Computed values

r²SCAN predicts that In₄Si in #164 has a cell volume of 2072 Å³ and a number of formula units Z of 16. r²SCANh+SOC gives CaSe3 in Pc a unit-cell volume (8 atoms) of 210.1 Å³. r²SCAN0 predicts that Bi4O3(BO3)2 in P21/c has a cell volume (Z = 4) of 809.4 Å³. r²SCAN+rVV10 predicts that CsSb₄O₆Br in #191 has a unit cell volume of 273.4 Å³ and a number of formula units Z of 1. r²SCAN+rVV10 gives Cs3Sc2CrTe6 in C2/m a volume of the conventional unit cell of 825.8 Å³, a number of atoms in the cell of 24 and a volume per atom of 34.41 Å³. r²SCANh predicts that CuCd2AuS4 in Cmmm has a unit cell volume of 309.0 Å³, a number of atoms in the cell of 16 and a volume per atom of 19.31 Å³. DFT-LDA predicts that Au2AgZn in Cmmm has a cell volume (8 atoms) of 126.1 Å³. r²SCAN+D3(BJ) gives S in #2 a unit cell volume (28 atoms) of 731.1 Å³. GGA-PBEsol predicts that SrV₂O₆ in #12 has a volume of the conventional unit cell (18 atoms) of 293.0 Å³ and a volume per atom of 16.28 Å³. SevenNet-l3i5 (machine-learned potential) gives CdGdPtGe2 in I-4m2 a conventional cell volume of 201.5 Å³ and a number of atoms in the cell of 10. EAM (force field) gives Fe₃CoNi₃ in #8 a unit-cell volume of 157.3 Å³, a number of atoms in the cell of 14 and a volume per atom of 11.23 Å³. r²SCAN+rVV10 predicts that SrThN₂ in #194 has a volume of the conventional unit cell (Z = 2) of 144.8 Å³. r²SCAN predicts that V3AlH in P42/mnm has a cell volume V of 229.0 Å³ and a number of formula units Z of 4. r²SCAN+rVV10 predicts that In₇As₅Te₃ in #9 has a unit cell volume of 1837 Å³ and a number of formula units Z of 4. MACE-MPA-0 (machine-learned potential) predicts that chalcopyrite CuAlSe2 in I-42d has a volume of the conventional unit cell of 356.5 Å³ and a number of atoms in the cell of 16. PET-OMat-S (machine-learned potential) predicts that half-Heusler ScPdSb has a conventional cell volume of 259.6 Å³, a number of formula units Z of 4 and a volume per atom of 21.64 Å³. GGA-PBEsol predicts that InGaAsBi in #25 has a volume of the conventional unit cell (Z = 1) of 119.1 Å³. PET-MAD-S 1.6 (machine-learned potential) predicts that Cu₂ZnGeTeSe₃ in #1 has a unit-cell volume of 185.0 Å³, a number of formula units Z of 1 and a volume per atom of 23.13 Å³. HSE06+D3 predicts that BiCuRuS₄ in #4 has a unit cell volume (14 atoms) of 251.0 Å³. r²SCAN gives Na2Ta6C7 in P-3m1 a unit cell volume of 193.4 Å³ and a number of formula units Z of 1. GGA-PBE gives MnCo₃ in #123 a unit cell volume of 46.28 Å³ and a number of formula units Z of 1. r²SCAN predicts that CoNiSi in Pmc21 has a unit-cell volume of 126.5 Å³, a number of formula units Z of 4 and a volume per atom of 10.54 Å³. r²SCAN predicts that LiTiVF₆ in #15 has a cell volume of 403.6 Å³ and a number of formula units Z of 4. AM05 gives CaPbPBr in #25 a unit cell volume (4 atoms) of 154.3 Å³ and a volume per atom of 38.58 Å³. PET-MAD-S 1.6+D3(BJ) (machine-learned potential) predicts that NaAlP₂Se₆ in #5 has a cell volume (Z = 2) of 480.1 Å³. r²SCAN+rVV10 predicts that Cd₂Sn₂Sb₃As in #5 has a unit cell volume of 523.2 Å³, a number of formula units Z of 2 and a volume per atom of 32.70 Å³. r²SCAN+D3(BJ)-ATM predicts that Ga₃AlP₂As₂ in #160 has a unit cell volume (hexagonal axes) of 511.1 Å³ and a number of formula units Z of 3. MACE-MPA-0 (machine-learned potential) predicts that CoPt₃Cu₅ in #42 has a unit-cell volume (36 atoms) of 478.2 Å³. r²SCAN+rVV10 predicts that Fe₂PdSe₃ in #67 has a cell volume (24 atoms) of 497.3 Å³ and a volume per atom of 20.72 Å³. MS0 predicts that MgHf₂N in #12 has a conventional cell volume (8 atoms) of 135.8 Å³ and a volume per atom of 16.97 Å³. DFT-LDA gives HfNb₃Se₆ in #148 a conventional cell volume (hexagonal axes) of 1347 Å³ and a number of atoms in the cell of 60. HSE predicts that PbSnSSe in #166 has a cell volume V (hexagonal axes) of 645.6 Å³ and a number of atoms in the cell of 24.